Simulation summary

When ReCoSe₄ (Cmmm) is calculated with LAK (remark: doubtful: it includes the strain energy of another functional's geometry), the heat of formation is 0.07 eV per atom.